Calculated properties

[r2SCAN with the coupling to phonons] Ga₃NiZr₂ (#8): Sommerfeld coefficient γ in r2SCAN, with any correction for spin-orbit coupling = 8.63 mJ/(mol K²)